First-principles data

Calculations on hexagonal Ba2TiO4 (barium orthotitanate) in #180 with G0W0 from r2SCAN (with r2SCAN's spin-orbit coupling added) yield a computed Eg^dir (G0W0+SOC) of 5.09 eV and a computed energy of the minimum direct gap above Eg in G₀W₀ with SO coupling of 0.16 eV.

Calculations on rosiaite-type strontium metaantimonate with G0W0 from r2SCAN (with r2SCAN's spin-orbit coupling added) yield a computed Eg^dir (G0W0+SOC) of 5.95 eV and a computed energy of the minimum direct gap above Eg in G₀W₀ with SO coupling of 0.26 eV.

With G0W0 from r2SCAN, we obtain for hexagonal Na3Ca3AlP4 in #186 a computed Eg^dir (G0W0+SOC) of 2.31 eV and a computed energy of the minimum direct gap above Eg in G₀W₀ with SO coupling of 0.00 eV.